Computed values

AuSeBr (Pnma) was studied in r²SCAN, where its r2SCAN gap without SOC equals 0.81 eV. Within r2SCAN with HSE06 band edges, InAs(001) with a Sc overlayer (remark: this method failed a lab check: a barrier's change between two contacts on one III–V crystal; this method failed a lab check: a barrier's change between two nitrides or other such compounds on Si or Ge) is found to have a barrier height ΦBn of -0.68 eV and a barrier height ΦBp of 0.93 eV. hexagonal NbTe2 (niobium(IV) telluride) (P6_3/mmc, No. 194) was studied in LDA, where its DOS near EF (about ±0.4 eV) equals 0.665 states/eV per atom. Heusler MnCo2Sn (+1.5% uniaxial strain along [110]) was studied in SevenNet-l3i5 (machine-learned potential) (remark: without LO-TO splitting), where its highest phonon wavenumber at q = 0 (without LO–TO splitting) equals 209 cm^-1. BaPd3Zn2 (P6/mmm) was studied in r²SCAN, where its ħω_p,a equals 3.5 eV and its Drude plasma energy ħω_p in the c direction equals 6.9 eV. The (010) surface of monoclinic ordered In0.5Ga1.5NSb (Cm, No. 8) (9.5 Å film) was studied in MACE-MPA-0 (machine-learned potential), where its surface energy equals 0.31 J/m². Within r2SCAN+U and HSE06, Ta3W(PO4)6 (R3) is found to have a strongest infrared line wavenumber of 931 cm^-1, a highest infrared intensity among the vibrational modes of 11186 km/mol, a ΣI_IR of 46340 km/mol and a highest infrared-active longitudinal optical mode frequency of 1282 cm^-1. trigonal Ca1 F6 Mg1 Sr1 (P-31c, No. 163) was studied in r²SCAN (remark: without LO-TO splitting), where its highest phonon wavenumber at q = 0 (without LO–TO splitting) equals 510 cm^-1. Within r2SCAN+SOC, p-type carriers in rhombohedral Cr2 O8 Rb2 Sr1 (R-3m, No. 166) is found to have a maximum S²σ/τ at 300 K of 11 ×10¹⁰ W/(m K² s), a maximum S²σ/τ at 600 K of 18 ×10¹⁰ W/(m K² s) and a maximum S²σ/τ at 900 K of 19 ×10¹⁰ W/(m K² s). Within PBEsol+DMFT, rhombohedral Au1 Br6 Cu1 (R-3, No. 148) is found to have a largest lasting magnetic moment of any d shell in the paramagnetic regime of 0.002 Bohr magnetons and a largest equal-time local magnetic moment of any d shell of 0.240 Bohr magnetons. monoclinic In1 La2 Ni1 O6 (P2_1/c, No. 14) was studied in r2SCAN+U, where its dE_g/dP equals -12.9 meV/GPa, its theoretical hydrostatic deformation potential of the gap (dE_g/dlnV) equals 1.86 eV, its theoretical volume deformation potential of the minimum direct band gap equals 0.61 eV, its volume dependence of the magnetic moment, ∂ln m/∂ln V equals 1.50 and its bulk modulus B equals 144 GPa. monoclinic Ba1 Cu2 F6 (C2/m, No. 12) was studied in r2SCAN+U, where its volume equals 15.6 A^3/atom. Within r²SCAN, behoite (beryllium dihydroxide) is found to have a Be-projected mean phonon frequency of 688 cm^-1, an O-projected mean phonon frequency of 482 cm^-1 and a H-projected mean phonon frequency of 1726 cm^-1. Electron carriers in cubic Mg2C (magnesium methanide) (Fm-3m, No. 225) was studied in HSE06+SOC, where its S (600 K, doping 1e+18 cm⁻³) equals -512 uV/K, its S (600 K, doping 1e+19 cm⁻³) equals -316 uV/K and its S (600 K, doping 1e+20 cm⁻³) equals -138 uV/K. Within HSE06, tetragonal Pd1 Pt1 Ti4 (P4/mmm, No. 123) is found to have a heat of formation of -0.65 eV per atom. The (101) surface of orthorhombic RbF·H2O (Pnma, No. 62) (RbO2-terminated, with 2 H beneath, from the bulk band edges) was studied in HSE06, where its surface IP equals 7.86 eV.